Q: What does r2SCAN+rVV10 give for CsBaBr3 (space group Cmcm)?
A: The decomposition energy (negative if stable) is 60 meV/atom.